DFT results

Within G0W0+BSE, AlN (F-43m) is found to have a n_BSE(589 nm) of 2.234. As measured, AlN (P63mc) has a refractive index of 2.11 (at 1550 nm, 300 K).